Calculated properties

| formula | space group | case | theory | remark | result |
|---|---|---|---|---|---|
| ScZr2Ga | #123 | - | r2SCAN | - | imaginary part of the interband dielectric function at 3 eV 12; imaginary part of the interband dielectric function at 5 eV 5.9 |
| BaZnCoF6 | C2/c | - | r²SCAN+U shifted to the HSE06 gap | - | photon energy hν at the 1 per micron onset of direct absorption 6.79 eV; calculated energy difference ΔE (absorption onset minus band gap) 1.76 eV; photon energy hν at the 10 per micron onset of direct absorption 7.96 eV; direct optical absorption coefficient α at λ = 589 nm 0.00 per μm; limiting efficiency of a 0.5-micrometre-thick solar cell based on the direct absorption spectrum 0.0 % |
| Na3TlI4 | #65 | - | HSE06 | - | calculated bandgap energy 3.9 eV |
| DyMnSb2 | P4/nmm | - | PET-OMat-S (machine-learned potential) | without LO-TO splitting | highest optical phonon frequency at Γ 181 1/cm |
| monoclinic barium orthotitanate (001)/tetragonal Zr3GeO8(101) stack | - | - | r²SCAN+rVV10 with HSE06 band edges | - | valence band discontinuity ΔE_v (positive if higher in Ba2TiO4) 0.20 eV; conduction band discontinuity ΔE_c (positive if higher in Ba2TiO4) 0.25 eV |
| Pd2ZrGa | Fm-3m | neutral Ga vacancy, Ga-rich | r2SCAN | Another defect let the crystal relax to a form that is 8 meV per atom lower, so the crystal may be unstable, though in a metal so small a gain may come from the sampling of k-points | formation energy 2.3 eV |
| Rb2Cu2Cl5 | #46 | - | HSE06 | - | maximum magnitude of the atomic-sphere moment μ(Cu) 0.46 μ_B |
| F-43m CdTe(110) on P63/mmc GaSe(0001) | - | - | r²SCAN+rVV10 with HSE06 band edges | - | valence band discontinuity ΔE_v (positive if higher in CdTe) 0.0353 eV; conduction band discontinuity ΔE_c (positive if higher in CdTe) -0.467 eV |
| Na2LiRhO4 | #10 | - | r²SCAN shifted to the HSE06 gap | - | calculated energy difference ΔE (absorption onset minus band gap) 0.24 eV; photon energy hν at the 10 per micron onset of direct absorption 2.52 eV; direct optical absorption coefficient α at λ = 589 nm 0.00 per μm; limiting efficiency of a 0.5-micrometre-thick solar cell based on the direct absorption spectrum 13.9 % |
| Sm2Ti2O5S2 | I4/mmm | S vacancy | r²SCAN with HSE06 band edges | further charges may be stable; 4f levels left out | (+2/+1) level relative to the valence band maximum 1.95 eV; (+2/+1) level's depth below the conduction band minimum 0.03 eV; (+1/0) level's depth below the conduction band minimum 0.01 eV |
| CuSi2(210) surface | #225 | - | r2SCAN | - | WF 4.6 eV |
| PdAgAu4 | #12 | - | r2SCAN | - | average volume of palladium atoms by Bader partitioning 15.9 Å^3; average volume of silver atoms by Bader partitioning 15.3 Å^3; average volume of gold atoms by Bader partitioning 17.9 Å^3 |
| MnTi2F9 | #12 | - | HSE06 | - | calculated bandgap energy 0.0 eV |
| Y2CoNiGa4 | #38 | - | r2SCAN | metallic, and in good metals electrons carry most of the heat | B/G ratio 2.00; compressional wave velocity 4.83 km/s; sound velocity v_T (shear mode) 2.65 km/s; average sound speed v_avg 2.95 km/s; Debye temperature (Θ_D) 340 K; amorphous limit of the lattice thermal conductivity 0.85 W/(m·K) |
| Ca2In9Ga | #123 | - | r2SCAN | - | imaginary part of the interband dielectric function at 0.5 eV 168; imaginary part of the interband dielectric function at 0.75 eV 131; imaginary part of the interband dielectric function at 1 eV 91; imaginary part of the interband dielectric function at 1.25 eV 56; imaginary part of the interband dielectric function at 1.5 eV 38; imaginary part of the interband dielectric function at 2 eV 15 |
| NaCrAsO | #51 | - | r2SCAN | - | product of resistivity and electron mean free path along the least favourable axis 156 ×10⁻¹⁶ Ω m²; current spin polarization 40 % |